| Crystal | Symmetry | Case | Theory | Remark | Highest Γ-point phonon frequency [cm⁻¹] | measured |
|---|---|---|---|---|---|---|
| ordered Cs0.5Rb1.5S | P-4m2 | - | PBEsol | without LO-TO splitting | 178 | - |
| INaO6Pb2 | P2_1/c | - | r2SCAN | without LO-TO splitting | 705 | - |
| Ga5HfO14Y3 | P321 | - | r2SCAN | has imaginary modes; without LO-TO splitting | 754 | - |
| CsF2 | I4/mmm | - | PET-OMAD-S (machine-learned potential) | doubtful: the differences between the cells may be largely numerical noise or rounding; without LO-TO splitting | 367 | - |
| La5O12Sn2 | C2/m | - | r2SCAN | without LO-TO splitting | 610 | - |
| AgAlPtRu | F-43m | - | BLYP | without LO-TO splitting | 220 | - |
| niobium(IV) fluoride (NbF4) | I4/mmm | - | r²SCAN+rVV10 | without LO-TO splitting | 647 | - |
| Mo4IrRhCu2 | P4/mmm | - | PBEsol | without LO-TO splitting | 224 | - |
| B5PAs4 | R3m | - | SevenNet-l3i5 (machine-learned potential) | without LO-TO splitting | 624 | - |
| Cl4I2K2Te | I4/mmm | 4.5 GPa | r2SCAN | without LO-TO splitting | 310 | - |
| Cu2O6SnTi | Pmm2 | - | HSE06+D3(BJ) | not the ground state; without LO-TO splitting | 798 | - |
| ZrTeHBr | R3m | - | rVV10 | without LO-TO splitting | 1015 | - |
| NiAs-type IrSb | - | +2.4% uniaxial deformation along [1-100] | MACE-MPA-0 (machine-learned potential) | without LO-TO splitting | 168 | - |
| ZnAl2GeN4 | Pm | on the lattice of ZnAl2SnN4 | PET-MAD-S 1.6+D3(BJ) (machine-learned potential) | without LO-TO splitting | 761 | - |
| RhLiCu4 | F-43m | - | PBEsol | without LO-TO splitting | 392 | - |
| β-gallium monosulfide | - | +2% uniaxial deformation along [11-20] | r²SCAN+D3(BJ) | without LO-TO splitting | 362 | unstrained GaS (β, P63/mmc): highest zone-centre phonon 360.6 cm⁻¹ (single crystal, 298 K, A1g, highest Raman-active mode, Raman scattering) |
| Cs3Au2I | Immm | - | PBEsol | without LO-TO splitting | 85 | - |
| Br6Cu2Mo | R-3 | biaxially strained by -1.2% in the (0001) plane | rVV10 | without LO-TO splitting | 219 | - |
| HgCdTe2 | P3m1 | - | r²SCAN+rVV10 | without LO-TO splitting | 144 | - |
| HgPb3Se3Te | R3m | 6 GPa | r2SCAN | without LO-TO splitting | 160 | - |
| Cu2CrSiSe4 | I-42m | - | PET-OMat-S (machine-learned potential) | without LO-TO splitting | 379 | - |
| Heusler AlCu2Ti | - | biaxially strained by +1% in the (110) plane | HSE06 | without LO-TO splitting | 293 | - |
| AlInO3 | P6_3/mmc | - | r2SCAN | without LO-TO splitting | 783 | - |
| copper(II) tantalate (CuTa2O6) | P-1 | - | r2SCAN | without LO-TO splitting | 875 | - |
| Bi2ILaO4 | P4/mmm | - | r2SCAN | without LO-TO splitting | 502 | - |
| hcp Ag | P63/mmc | +2.25% shear strain between [11-20] and [0001] | EAM (force field) | without LO-TO splitting | 172 | - |
| Ag2CuTa4 | Cmmm | - | EAM (force field) | without LO-TO splitting | 294 | - |
| CsCrF4 | P-62m | - | r²SCAN+U | without LO-TO splitting | 618 | - |
| AlAs2N2Sb3 | P3m1 | - | PBEsol | without LO-TO splitting | 681 | - |
| Ca2H2Se | P-3m1 | - | MACE-MPA-0 (machine-learned potential) | without LO-TO splitting | 872 | - |
| AgCa2CoF8 | Cmmm | - | r²SCAN+U | has imaginary modes; without LO-TO splitting | 483 | - |
| CoMnO6Te | P4_2nm | - | r²SCAN+U | without LO-TO splitting | 744 | - |